Computed values

half-Heusler HfPtGe by r2SCAN -> cell volume V (12 atoms) 230.2 Å³, volume per atom 19.18 Å³
hexagonal LaZn3 (#194) by r2SCAN -> cell volume V (8 atoms) 169.3 Å³, volume per atom 21.16 Å³
trigonal Ge5C (#156) by WC -> cell volume V (Z = 1) 117.9 Å³, volume per atom 19.65 Å³
half-Heusler LiMgP (#216) by PBEsol -> cell volume V (Z = 4) 212.6 Å³
tetragonal ScVFe2 (#123) by r2SCAN -> cell volume V 52.35 Å³, number of formula units Z 1, volume per atom 13.09 Å³
1T-NbSe2 by r²SCAN+D3(BJ) -> cell volume V (3 atoms) 65.67 Å³
monoclinic PtSnS2 (#14) by r²SCAN+rVV10 -> cell volume V 661.1 Å³, number of atoms in the cell 32, volume per atom 20.66 Å³
tetragonal Sc2NbN3 (#139) by LAK -> cell volume V 135.2 Å³, number of formula units Z 2, volume per atom 11.27 Å³
orthorhombic CeIrSb (#62) by PBEsol -> cell volume V (12 atoms) 256.1 Å³
hexagonal HgP2 (#194) by HSE06 (remark: doubtful: it relaxed to a cell whose proportions differ from the given one's by over 8%) -> cell volume V (Z = 2) 145.2 Å³
tetragonal U3Si by r2SCAN -> cell volume V 305.1 Å³, number of atoms in the cell 16, volume per atom 19.07 Å³
cubic PbZr3O4F6 (#225) by r2SCAN -> cell volume V (112 atoms) 1312 Å³
orthorhombic MgLaAgGe2 (#22) by LDA -> cell volume V 405.2 Å³, number of atoms in the cell 20
rhombohedral P2TeSe (#166) by SevenNet-0 (machine-learned potential) -> cell volume V (hexagonal axes, 12 atoms) 256.5 Å³, volume per atom 21.37 Å³
monoclinic MgZnTe2 (#6) by PET-MAD-S 1.6+D3(BJ) (machine-learned potential) -> cell volume V (16 atoms) 487.3 Å³
PtTh2Cl2 (P-3m1) by r²SCAN+rVV10 -> cell volume V 142.3 Å³, number of atoms in the cell 5, volume per atom 28.46 Å³
orthorhombic Pb4SSe2Te (#25) by rev-vdW-DF2 -> cell volume V (8 atoms) 251.8 Å³, volume per atom 31.48 Å³
tetragonal Ba4GeS5 (#79) by MS1 (remark: doubtful: the cell isn't fully relaxed) -> cell volume V 630.6 Å³, number of formula units Z 2, volume per atom 31.53 Å³
HfTi2TaSi4 (Pmmm) by MACE-MPA-0 (machine-learned potential) -> cell volume V (Z = 1) 124.8 Å³
tetragonal InGaSeTe (#99) by PBEsol -> cell volume V 92.39 Å³, number of atoms in the cell 4
cubic Na2PdH6 (#225) by r²SCAN+D3(BJ) -> cell volume V (Z = 4) 368.9 Å³
LuAgMo2O8 (P-3m1) by PBEsol -> cell volume V 193.4 Å³, number of formula units Z 1, volume per atom 16.12 Å³
monoclinic Tl3Pm2YSe6 (#12) by r²SCAN+rVV10 -> cell volume V (24 atoms) 707.5 Å³
Y3Ga2SiGe (Cm) by r2SCAN -> cell volume V (Z = 2) 306.1 Å³
tetragonal Ni3B (#82) by r2SCAN -> cell volume V 289.6 Å³, number of atoms in the cell 32
Fe4IrCoSi2 (P-4m2) by SevenNet-l3i5 (machine-learned potential) -> cell volume V (Z = 1) 91.87 Å³
tetragonal Ga4PN2Sb (#115) by PBEsol+D3(BJ) -> cell volume V (Z = 1) 133.1 Å³
ZnAs2 (P21/c) by RPBE -> cell volume V (Z = 8) 601.9 Å³
PbGe9 (Imm2) by GFN1-xTB (tight binding) -> cell volume V (Z = 2) 514.7 Å³
Ba2ZrTiO6 (Fm-3m) by MACE-MPA-0 (machine-learned potential) -> cell volume V 568.7 Å³, number of formula units Z 4, volume per atom 14.22 Å³
InGa2AlAs4 (I-42m) by r2SCAN -> cell volume V 385.7 Å³, number of atoms in the cell 16
rhombohedral ZrVCSi (#160) by PBEsol -> cell volume V (hexagonal axes) 162.2 Å³, number of atoms in the cell 12